First-principles data

BaCaVF7 (P21/c) by r²SCAN+U -> 46 component of the elastic stiffness tensor in Voigt notation -8.5 GPa